Computed values

When α-GeSe (Pnma) is calculated with DFT-HSE06, the HSE06 conduction-band complexity factor is 4.6, the smallest principal electron effective mass (HSE06) is 0.11 m₀, the largest principal electron effective mass (HSE06) is 0.89 m₀, the HSE06 minimum direct CB1–CB2 splitting near the CBM is 0.09 eV, the assured n-type complexity factor calculated with the HSE06 hybrid functional is 3.9 and the assured electron density-of-states effective mass (HSE06) is 0.61 m₀.
We ran DFT-HSE06 on PtSiSb (Pbca, orthorhombic) and found that its HSE06 conduction-band complexity factor is 2.5, its smallest principal electron effective mass (HSE06) is 0.35 m₀, its largest principal electron effective mass (HSE06) is 2.10 m₀, its HSE06 minimum direct CB1–CB2 splitting near the CBM is 0.00 eV, its assured n-type complexity factor calculated with the HSE06 hybrid functional is 2.5 and its assured electron density-of-states effective mass (HSE06) is 1.13 m₀.
We ran DFT-HSE06 on InAsSe (Pnma) and found that its HSE06 conduction-band complexity factor is 2.9, its smallest principal electron effective mass (HSE06) is 0.12 m₀, its largest principal electron effective mass (HSE06) is 0.70 m₀, its HSE06 minimum direct CB1–CB2 splitting near the CBM is 0.00 eV, its assured n-type complexity factor calculated with the HSE06 hybrid functional is 2.9 and its assured electron density-of-states effective mass (HSE06) is 0.40 m₀.